Computed values

TaPd<sub>2</sub> intermetallic (Cmcm, #63)
functional: HISS+SOC
remark: doubtful
min. optical phonon freq. at Γ (imag. as negative): 34.34 cm⁻¹